DFT results

r²SCAN gives FeCo₆Si₃ (P2₁/m) an EFG Vzz (Fe) of 2.70 ×10²¹ V/m² and a η of the EFG at Fe of 0.11.

DD-RSH-CAM predicts that Si on P's site in chalcopyrite MgSiP2 (I-42d) has a charge-state transition level (2+/+) referenced to the VBM of 0.00 eV, a charge-state transition level (2+/+) under the CBM of 2.18 eV, a charge-state transition level (+/0) referenced to the VBM of 0.70 eV, a charge-state transition level (+/0) under the CBM of 1.48 eV, a charge-state transition level (0/-) referenced to the VBM of 1.34 eV and a charge-state transition level (0/-) under the CBM of 0.84 eV.

r²SCAN with HSE06 band edges predicts that a substitutional Al impurity at the Si site (AlSi) in Na₅Nd₄Si₄O₁₆F (I-4) (defect formation energy minimized over growth conditions) has a charge-state 0 formation energy (EF at the VB maximum) of 1.90 eV and a charge-state -1 formation energy (EF at the VB maximum) of 3.23 eV.

mBEEF gives MnVCo6Ga4 (C2/m) (remark: doubtful) a net magnetization of 0.6 μB per atom.

r²SCAN+rVV10 gives Ba₄PI₂Br (P2/m) a position of the reflectivity dip of 650 nm and a R at the reflectance dip of 3 %.

r²SCAN predicts that La₄Zn₃In₅ (Pm) has a density of states at the Fermi energy of 0.48 per eV per atom.

DD-PBE0 gives a substitutional Cl impurity at the O site (ClO) (site 1 of 2) in LiBC₂O₄F₂ (Cmcm) (substituted fraction x = 1/16) (remark: doubtful) a theoretical largest energy gap near the Fermi level of 5.410 eV.

r²SCAN+rVV10 gives Ba2CuAu3Sb4 (P-4m2) a mean imaginary part of the interband dielectric function from 800 to 2500 nm of 17.

r²SCAN predicts that LiMnPt₂Sn₂ (P-4m2) has an incompressibility of 99 GPa.

r²SCAN with HSE06 band edges gives F on S's site in CaGa2S4 (Fddd) (site 32h at 0.0 0.34 0.5) a charge-state transition level (+/-) referenced to the VBM of 2.42 eV and a charge-state transition level (+/-) under the CBM of 1.53 eV.

r²SCAN+rVV10 gives CrS₂ (R-3m) a net magnetization of 0.8 μB per atom.

rVV10 predicts that PSF₃ (Pmn2₁) (remark: doubtful: two programs disagree under rVV10) has an average volume per atom of 18 Å³ per atom.

r²SCAN gives Ce₃Cu₃Sb₄ (I-43d) (at T = 600 K) a third-order force as a percentage of the second-order force for classical thermal displacements of 24, a 4ph percentage of the scattering rate of heat-carrying modes of 10 and a Wigner coherence term as a percentage of total κL of 20.

r²SCAN+rVV10 predicts that Ag₅Br₆ (C2/m) has a worst-axis resistivity scaling figure of merit ρ0 × λ of 266 ×10⁻¹⁶ Ω m².

r²SCAN+rVV10 predicts that BaAu₂F₁₂ (P1) has a stiffness matrix element C11 of 36.7 GPa, a stiffness matrix element C12 of 13.7 GPa, a stiffness matrix element C13 of 12.9 GPa, a stiffness matrix element C22 of 38.6 GPa, a stiffness matrix element C23 of 11.8 GPa and a stiffness matrix element C33 of 33.2 GPa.

r²SCAN gives MgV₄GaC₂ (P-6m2) an average volume per atom of 12 Å³ per atom.